We ran the study of adsorption in BEEF-vdW (on RPBE's structures) on Ti4CN3(100) surface in Pm-3m and found that its BEEF-vdW error estimate for E_ads(O) is 0.39 eV.